DFT results

CoFeO5P (No. 15), element: Co | PBEsol+U+V | average linear-response Hubbard U: 7.86 eV | mean linear-response V (metal–ligand): 1.05 eV | d character of the VBM (PBEsol+U+V): 16 %
Rb2NaMnCl6 (rubidium sodium manganese chloride) (No. 87), element: Mn | PBEsol+U+V | average linear-response Hubbard U: 6.76 eV | mean linear-response V (metal–ligand): 0.56 eV | d character of the VBM (PBEsol+U+V): 3 %
K2CoFeO4 (potassium cobalt iron oxide) (No. 82), element: Co | PBEsol+U+V | average linear-response Hubbard U: 7.09 eV | mean linear-response V (metal–ligand): 1.60 eV | d character of the VBM (PBEsol+U+V): 19 %
TiVF8 (titanium vanadium fluoride) (No. 123), element: V | PBEsol+U+V | average linear-response Hubbard U: 5.75 eV | mean linear-response V (metal–ligand): 1.24 eV | d character of the VBM (PBEsol+U+V): 46 %
Fe2CrO4 (Imma), element: Fe | PBEsol+U+V | average linear-response Hubbard U: 6.81 eV | mean linear-response V (metal–ligand): 1.03 eV | d character of the VBM (PBEsol+U+V): 29 %
CrWCl6 (chromium tungsten chloride) (No. 189), element: W | PBEsol+U+V | average linear-response Hubbard U: 3.17 eV | mean linear-response V (metal–ligand): 0.33 eV | d character of the VBM (PBEsol+U+V): 63 %